tetragonal intermetallic W$_{2}$Al$_{5}$ (P4/mbm, no. 127) by DFT-r2SCAN => Im ε$_{inter}$ at ħω = 3 eV 11, Im ε$_{inter}$ at ħω = 5 eV 14
orthorhombic intermetallic TiNbGaAl (Pmmm, no. 47) by DFT-r2SCAN => optical absorption per unit volume of a small spherical particle in water between 400 and 700 nm 16 μm²/μm³, optical absorption per unit volume of a small spherical particle in water between 700 and 1350 nm 5.6 μm²/μm³
tetragonal hafnium cobalt phosphide (HfCo$_{2}$P$_{2}$) (I4/mmm, no. 139) by DFT-PBEsol => D$_{calc}$ 9.712 g/cm³, mean distance to the closest neighbouring atom 2.305 Å, a 3.652 Å, cell parameter along the c axis 9.188 Å, average Hf-site bond length (16 nearest neighbors) 2.872 Å
CaPd7Te2 (I4/mmm) by DFT-r2SCAN => DOS at the Fermi level 0.50 per eV per atom